Calculated properties

Compound; Symmetry; Method; Result
WNb; P21/m, #11; PET-OMat-S (machine-learned potential); unit-cell volume (4 atoms) 68.37 Å³
zincblende BeSe; -; AFQMC; "unit cell volume 135.2 Å³; number of atoms in the cell 8"
NaMgAs; P63/mmc, #194; DFT-PBE; unit-cell volume (6 atoms) 139.0 Å³
MgYAuCu; F-43m, #216; TM; volume of the conventional unit cell (Z = 4) 304.3 Å³
AmVS3; Pnma, #62; DFT (r2SCAN); "volume of the unit cell 379.2 Å³; number of formula units Z 4"
Ag2Al5; C2/m; EAM (force field); "conventional cell volume (14 atoms) 234.0 Å³; volume per atom 16.72 Å³"
Y6Pd2LiAg3; I4mm, #107; DFT-PBEsol; unit cell volume (Z = 2) 536.2 Å³
RbAc2AsS2; P-3m1, #164; r2SCAN+rVV10; "cell volume 196.4 Å³; number of atoms in the cell 6; volume per atom 32.73 Å³"
K3Ge(OH)S3·H2O; P-1, #2; r2SCAN+rVV10; unit cell volume (24 atoms) 449.0 Å³
Mg2NiGa3; Pmm2; hybrid DFT (HSE06); unit cell volume (6 atoms) 102.1 Å³
Sr6CaLa7; Pm; PET-OMAD-S (machine-learned potential); "unit cell volume (Z = 1) 572.5 Å³; volume per atom 40.89 Å³"
Pb2HfSnO6; P4/mmm, #123; PET-OMat-S (machine-learned potential); cell volume V (10 atoms) 141.9 Å³
ScHfB4; Pmma, #51; DFT (r2SCAN); "cell volume 119.4 Å³; number of atoms in the cell 12; volume per atom 9.950 Å³"
K2NaZnH5; I4/mcm; DFT (r2SCAN); "unit cell volume 583.2 Å³; number of atoms in the cell 36"
Pb2TiVO6; Pmm2, #25; r2SCAN+U; "unit cell volume 134.7 Å³; number of atoms in the cell 10"
Y10BC; C2/m, #12; DFT-PBEsol; "unit cell volume 655.4 Å³; number of formula units Z 2; volume per atom 27.31 Å³"
ScNi4Si3; P21/m; DFT (r2SCAN); "cell volume V 203.7 Å³; number of atoms in the cell 16; volume per atom 12.73 Å³"
V2CO; R-3m, #166; DFT-PBEsol; "unit cell volume (hexagonal axes) 108.1 Å³; number of formula units Z 3"
CaBi2TiO6; P-6m2; hybrid DFT (HSE06); "unit cell volume (10 atoms) 149.4 Å³; volume per atom 14.94 Å³"
Hf2N2O; C2/m; hybrid DFT (HSE06); volume of the conventional unit cell (Z = 4) 270.8 Å³
Ga3AlNb12O36; Cm, #8; r2SCANh; "unit cell volume 1239 Å³; number of atoms in the cell 104"
Ag3TiF7; R3m, #160; DFT (r2SCAN); "cell volume (hexagonal axes) 436.3 Å³; number of atoms in the cell 33"
MoCr5Al2; P-4m2, #115; TM; "cell volume 98.94 Å³; number of atoms in the cell 8"
LuYAl2O6; R32, #155; MACE-MPA-0 (machine-learned potential); "cell volume (hexagonal axes, 30 atoms) 305.6 Å³; volume per atom 10.19 Å³"
tetragonal CsPb2Br5; I4/mcm, #140; rVV10; unit cell volume (Z = 4) 1092 Å³
La2O3; R-3c, #167; AM05; unit-cell volume (hexagonal axes, Z = 6) 522.3 Å³
VC; P-6m2; MACE-MPA-0 (machine-learned potential); "unit cell volume 18.88 Å³; number of formula units Z 1"
Pd5AuTe; P4/mmm, #123; DFT (r2SCAN); "cell volume V 120.5 Å³; number of atoms in the cell 7; volume per atom 17.21 Å³"
AlBPSb; P3m1, #156; RPBE; "unit cell volume (Z = 1) 80.81 Å³; volume per atom 20.20 Å³"
Mn6Si2B; P-62m; DFT (r2SCAN); "unit cell volume (Z = 1) 107.7 Å³; volume per atom 11.97 Å³"
Ti5Sn3Se; P63/mcm, #193; DFT (r2SCAN); "unit cell volume 331.0 Å³; number of atoms in the cell 18; volume per atom 18.39 Å³"
RbTiCl4; Cmcm, #63; r2SCAN+U; "volume of the unit cell 692.4 Å³; number of formula units Z 4"